According to r2SCAN+rVV10, PaCs2IBr5 [I4mm, #107] has a DOS-weighted average of E − E_VBM over occupied I 5p states of -2.72 eV, an electron occupation of the 4p subshell per bromine atom of 5.4 and a DOS-weighted average of E − E_VBM over occupied Br 4p states of -3.49 eV.
According to r2SCAN+U, NpSrKCl6 [P-31c, #163] has a DOS-weighted average of E − E_VBM over occupied Cl 3p states of -3.00 eV.
At the r²SCAN level, InAgLa2S5 [Cmc21, #36] shows a DOS-weighted average of E − E_VBM over occupied In 5s states of -6.58 eV, an electron occupation of the 5p subshell per indium atom of 1.6, an electron occupation of the 3p subshell per sulfur atom of 4.7 and a DOS-weighted average of E − E_VBM over occupied S 3p states of -2.30 eV.
At the r²SCAN level, Cd4GeS6 [Cc, #9] shows a DOS-weighted average of E − E_VBM over occupied S 3p states of -1.94 eV.
At the r2SCAN+rVV10 level, PbPtCl6 [R-3m] shows a DOS-weighted average of E − E_VBM over occupied Cl 3p states of -2.02 eV.
At the r2SCAN+rVV10 level, Cs5GeP3 [Pnma, #62] shows a DOS-weighted average of E − E_VBM over occupied P 3p states of -1.18 eV.
According to r2SCAN+rVV10, K2NaAcCl6 [P21/c] has a DOS-weighted average of E − E_VBM over occupied Cl 3p states of -0.65 eV.
At the r2SCAN+rVV10 level, LaKS2 [R-3m, #166] shows a DOS-weighted average of E − E_VBM over occupied S 3p states of -0.93 eV.